Computed values

With LDA, we obtain for TaFeRu2 [P4/mmm] (remark: other calculations of this phase find no net moment) a net magnetic moment of 1.49 μB per formula unit. Calculations on F6NiPt [#148] with r2SCAN yield a net magnetic moment of 2.0 μB per formula unit. Calculations on pyrochlore Mn2O7Tl2 with HSE06 yield a net magnetic moment of 6.00 μB per formula unit. Calculations on rutile CrO2 [P42/mnm] with r2SCAN yield a net magnetic moment of 2.00 μB per formula unit. With PBE, we obtain for B1 TbTe (remark: 4f moments left out) a net magnetic moment of 0.00 μB per formula unit. With r2SCAN+rVV10, we obtain for Sb2Sc5 [#15] a net magnetic moment of 2.5 μB per formula unit. With B3LYP, we obtain for Cu3Au-type HfRh3 a net magnetic moment of 0.00 μB per formula unit. With r2SCANh, we obtain for MoO48W11Zn12 [#5] a net magnetic moment of 0.00 μB per formula unit.